First-principles data

Calculations on tetragonal Pr5Tl3 (space group I4/mcm, no. 140) with DFT (r2SCAN) yield a convex hull distance ΔE_hull of 0.0 meV atom⁻¹, a N(E_F) of 0.69 per eV per atom, a band value of the electronic specific heat coefficient of 13.04 mJ/(mol K²), a density ρ of 8.57 g/cc, a M_tot (excl. 4f) of 0.45 μB per formula unit and a spin-orbit-corrected formation energy per atom of -0.488 eV atom⁻¹.

With r²SCAN+U+rVV10, we obtain for tetragonal Rb3CrCl7 (space group P4/mbm, no. 127) a convex hull distance ΔE_hull of 80 meV atom⁻¹, a N(E_F) of 0.82 per eV per atom, a band value of the electronic specific heat coefficient of 21.3 mJ/(mol K²) and a density ρ of 2.99 g/cc.

With DFT (r2SCAN), we obtain for tetragonal SrAg2SnSi (space group I4mm, no. 107) a convex hull distance ΔE_hull of 26 meV atom⁻¹, an E_coh of 3.42 eV atom⁻¹, a N(E_F) of 0.30 per eV per atom, a band value of the electronic specific heat coefficient of 3.50 mJ/(mol K²), a density ρ of 6.56 g/cc and a spin-orbit-corrected formation energy per atom of -0.325 eV atom⁻¹.

With DFT (r2SCAN), we obtain for tetragonal Ba2Pd4BiAs3 (space group P-4m2, no. 115) a convex hull distance ΔE_hull of 46 meV atom⁻¹, an E_coh of 3.90 eV atom⁻¹, a N(E_F) of 0.53 per eV per atom, a band value of the electronic specific heat coefficient of 12.5 mJ/(mol K²), a density ρ of 8.42 g/cc and a spin-orbit-corrected formation energy per atom of -0.759 eV atom⁻¹.